Simulation summary

compound & symmetry & system & theory & result \\
\hline
NaAgSb2 & Pna2_1, no. 33 & temperature: 300 & derived from AMSET without the carriers' screening of phonons (r2SCAN's bands fitted to HSE06's, with spin-orbit coupling), and from the phonons' Boltzmann equation (r2SCAN) & peak n-type ZT at 900 K with the lattice thermal conductivity scaled from 300 K 3.33 \\
Ag2OsCl4F2 & C2/m & - & r2SCAN+rVV10 shifted to the HSE06 gap & refractive index at 589 nm at 22° to the c axis 1.87; real part of the refractive index at 589 nm with the electric field 30° off the a axis 2.12; b-axis refractive index at 589 nm 2.30 \\